Compound, Space group, Case, Theory, Remark, κL along a in a single 100 nm grain [W/(m K)], κL along b in a single 100 nm grain [W/(m K)], c-axis lattice thermal conductivity of a single 100 nm grain [W/(m K)]
CdSiAsP, I212121, 600 K, r2SCAN, -, 2.0, 1.9, 1.6
Hf2Pd2GaSb, I-42d, 600 K, r2SCAN, -, 3.2, 3.2, 3.0
MgNiF6, R-3, 300 K, r2SCAN+U, -, 6.7, 6.7, 8.8
BiRuO4, Pc, 600 K, r2SCAN, -, 1.1, 1.3, 1.9
Mg3Al14O24, Cm, 600 K, r2SCAN, -, 5.8, 7.8, 6.1
YTiO3, Cc, 600 K, r2SCAN+U, -, 2.1, 2.0, 2.9
BaLaAgTe3, Cmcm, 300 K, r2SCAN+rVV10, -, 1.4, 0.47, 0.78
PtSeS, C2/m, 600 K, r2SCAN+rVV10, -, 0.99, 21, 17
Ag2ScGaS4, I-4, 300 K, r2SCAN, -, 0.57, 0.57, 0.50
MnCr2Se6, C2/m, at 600 K, r2SCAN+rVV10, "metallic, and in good metals electrons carry most of the heat; the lattice part leaves out scattering by electrons, so may be too high", 1.3, 3.9, 1.9
Sr6AlIr2O12, C2/m, 600 K, r2SCAN, -, 1.5, 1.9, 1.5
PrTeCl, P4/nmm, 300 K, r2SCAN+rVV10, -, 4.0, 4.0, 2.7
Ca2Al2Se5, P-3m1, 600 K, r2SCAN+rVV10, -, 4.0, 4.0, 0.43
NaMnP, P4/nmm, 600 K, r2SCAN, -, 2.8, 2.8, 1.1
Gd11Y5O24, C2, 600 K, r2SCAN, -, 3.0, 3.1, 3.1
β-K2SO4-type barium orthosilicate, -, 300 K, r2SCAN, -, 1.1, 1.1, 0.81
vanadium dioxide(A), P4/ncc, 300 K, r2SCAN+U, -, 4.3, 4.3, 6.5
Ca2Cr3O8, P-1, at 300 K, r2SCAN+U, -, 7.3, 6.9, 5.4
BaCo(SeO3)2, Pnma, 300 K, r2SCAN+U, -, 1.1, 2.0, 1.0
MgNi2F6, P-31m, 300 K, r2SCAN+U, -, 8.6, 8.6, 7.0
BaSr2CaSb2O, I4mm, 300 K, r2SCAN+rVV10, -, 2.1, 2.1, 0.64
Sr4BiPO, I4mm, at 300 K, r2SCAN+rVV10, -, 1.3, 1.3, 0.79
CuInSnSe4, I-4, at 600 K, r2SCAN+rVV10, -, 1.1, 1.1, 1.5
TbMoB4, Pbam, 300 K, r2SCAN, -, 11, 9.4, 12